DFT results

With HSE06, we obtain for Nd2ZnMnO6 (C2/m) (remark: 4f levels left out) a calculated least direct gap of 3.67 eV.
Calculations on Dy2Se2S (#62) with HSE06 (remark: 4f levels left out) yield a calculated least direct gap of 1.17 eV and a calculated band gap with spin-orbit coupling of 1.11 eV.